Experimentally, V5Si3 (tetragonal, I4/mcm) has a formation enthalpy of -462.6 kJ/mol. According to r2SCAN, V$_{5}$Si$_{3}$ (P6$_{3}$/mcm, No. 193) has a formation energy of -0.58 eV per atom.
At the HSE06 level, Ga$_{2}$SSe$_{2}$ (Cc, No. 9) (remark: doubtful: it includes the strain energy of another functional's geometry) shows a formation energy of -0.72 eV per atom.
At the PET-OMat-S (machine-learned potential) level, La4GaPS2 (P2/m, No. 10) shows a formation energy of -1.59 eV per atom.
At the MS-PBEl level, Ta4CN (C2/m) (remark: doubtful: it includes the strain energy of another functional's geometry) shows a formation energy of -0.67 eV per atom.
At the MACE-MPA-0 (machine-learned potential) level, Mn2Mo2Cr3Ru (Pmmm) shows a formation energy of 0.10 eV per atom.
At the r2SCAN level, Ba$_{2}$Ag$_{3}$ZnIn$_{4}$ (P$\bar{4}$m2, No. 115) shows a formation energy of -0.36 eV per atom.
At the PBEsol level, ordered MgSe0.1S0.1Te0.8 (C222) shows a formation energy of -0.90 eV per atom.
According to HSE06, Ta$_{4}$B$_{3}$P (R$\bar{3}$m, No. 166) has a formation energy of -0.75 eV per atom.
According to MS1, NaLi$_{2}$Se$_{3}$S$_{6}$ (Imm2, No. 44) (remark: doubtful: it includes the strain energy of another functional's geometry) has a formation energy of -0.41 eV per atom.
Experiment gives Li2MoO4 (R-3) a formation enthalpy of -363.36 kcal/mol (298 K). According to PBE, phenakite-type Li$_{2}$MoO$_{4}$ has a formation energy of -2.21 eV per atom.
At the HSE06 level, Ag6AsPS8 (Pm) shows a formation energy of -0.23 eV per atom.
According to r2SCAN+rVV10, Ge$_{8}$Se$_{7}$S (P$\bar{1}$, No. 2) has a formation energy of -0.22 eV per atom.
According to r2SCAN+rVV10, K4TlBr5 (I4/m) has a formation energy of -1.77 eV per atom.
According to r2SCAN, RbLiTiF6 (P312) has a formation energy of -3.53 eV per atom.
According to r2SCAN, intermetallic MgCrRu2 (P4/mmm, No. 123) has a formation energy of 0.06 eV per atom.
At the r2SCAN+rVV10 level, KBrCl (C2/m) shows a formation energy of -1.52 eV per atom.
According to r2SCAN, PuCu$_{2}$ (Imma, No. 74) has a formation energy of -0.10 eV per atom.
At the PBEsol level, In$_{2}$Ga$_{3}$P$_{3}$TeSe$_{2}$ (Pmm2, No. 25) shows a formation energy of -0.38 eV per atom.
At the r2SCAN+rVV10 level, C$_{6}$H$_{3}$ClF$_{5}$N (P$\bar{1}$, No. 2) shows a formation energy of -0.75 eV per atom.
According to r2SCAN+rVV10, Cu$_{2}$GeSe$_{4}$ (I$\bar{4}$2m, No. 121) has a formation energy of -0.21 eV per atom.
At the LDA level, SrMg$_{2}$La (P4/mmm, No. 123) shows a formation energy of -0.06 eV per atom.
At the PET-OMat-S (machine-learned potential) level, In$_{3}$GaSbAs$_{3}$ (P3m1, No. 156) shows a formation energy of -0.18 eV per atom.
At the LAK level, BaCaGeS4 (P2_1/m, No. 11) (remark: doubtful: it includes the strain energy of another functional's geometry) shows a formation energy of -1.68 eV per atom.
According to SCAN, BaGe3Si (I4mm) has a formation energy of -0.21 eV per atom.